LiLu3SiS7 in P63
functional: r²SCAN+rVV10
net moment: 0.00 μB/formula unit

BeGaAlSiN4 in Pc
functional: r²SCAN
magnetic moment: 0.00 μB per formula unit

orthorhombic ZrPtAu in No. 62
functional: PBEsol
magnetic moment per formula unit: 0.00 μB

hexagonal Hf3CdC2 in No. 194
functional: r²SCAN
magnetic moment: 0.00 μB per formula unit

orthorhombic Nb5CoAuGa in No. 69
functional: r²SCAN
total magnetic moment per formula unit: 0.00 μB

orthorhombic BaCo3O4 in No. 65
functional: PBEsol
remark: another spin order may be lower
total spin moment per formula unit: 4.19 μB

Co8RuS8 in Fm-3m
functional: r²SCAN
total spin moment: 0.00 μB/formula unit

cubic CrCu3 in No. 221
functional: PBEsol
remark: not the ground state; doubtful
total magnetization: 0.00 μB per formula unit

monoclinic SbVSe4 in No. 10
functional: LDA
remark: doubtful: the cell's symmetry or starting geometry may have kept it from a lower structure
magnetic moment: 0.25 μB/formula unit

hexagonal La3CuGaS7 in No. 173
functional: r²SCANh
total spin moment: 0.17 μB/formula unit

monoclinic NaCr5C9Se8 in No. 12
functional: LDA
magnetic moment per formula unit: 0.00 μB

tetragonal Co2AuCuN in No. 123
functional: HSE06
remark: another spin order may be lower
magnetic moment per formula unit: 3.40 μB